Computed values

CsLiMgS2 (No. 119); DFT (LDA); direction-averaged hole mass mh (harmonic mean): 1.531 mₑ